Calculated properties

N6Nb5Ta [P-6m2, No. 187], +2.4% (0001) biaxial strain; DFT-r2SCAN; density of states within about 0.4 eV of the Fermi energy 0.213 states/eV per atom
MoTa [P4/nmm, No. 129], 4/4 superlattice; DFT-r2SCAN; density of states within about 0.4 eV of the Fermi energy 0.672 states/eV per atom
Al2IrRh [P4/mmm, No. 123], 2/2 superlattice; DFT-PBE (remark: doubtful); density of states within about 0.4 eV of the Fermi energy 0.260 states/eV per atom
N3SSc4 [Pm-3m, No. 221]; DFT (LDA); density of states within about 0.4 eV of the Fermi energy 0.151 states/eV per atom; maximum phonon frequency at Γ (simulation cell) 586.8 cm⁻¹